Simulation summary

With r²SCAN, we obtain for Na2Mn8O9 (I-4m2) a net moment per formula unit of 0.00 μB. With r²SCAN, we obtain for Cu4TiTe4 (I-42m) a net moment per formula unit of 0.00 μB. Calculations on rhombohedral Co$_2$Ni$_2$Cu (R$\bar{3}$m) with GGA-PBE (remark: another spin order may be lower) yield a net moment per formula unit of 4.38 μB. With r²SCAN, we obtain for Hf10AuC8S3 (C2/m) a net moment per formula unit of 0.00 μB. With r2SCAN+rVV10, we obtain for monoclinic NbMo$_3$O$_{11}$ (P2$_1$/c) a net moment per formula unit of 0.50 μB. With HSE06, we obtain for rhombohedral Ba$_2$CuO$_2$Br (R$\bar{3}$m) a net moment per formula unit of 0.00 μB. Calculations on hexagonal CaRh$_6$Ge$_3$Sb (P$\bar{6}$m2) with r²SCAN yield a net moment per formula unit of 0.00 μB. With r²SCAN, we obtain for cubic V$_3$InN (Pm$\bar{3}$m) a net moment per formula unit of 0.00 μB.